perovskite KZnF₃, element: F
functional: PBEsol, harmonic
ratio of upper to lower edge frequency of the lowest phonon band gap (PBEsol, 1 if no gap): 1.07
phonon zero-point energy (ZPE) with the PBEsol functional: 37.9 meV atom⁻¹
vibrational entropy at 298 K (PBEsol): 152.0 J/(mol K)
normalized first moment of the F partial phonon DOS (PBEsol): 235.2 1/cm
mean force constant of F (PBEsol): 80 N/m
single-axis r.m.s. vibration amplitude of fluorine at 0 K calculated with the PBEsol functional: 0.0724 Å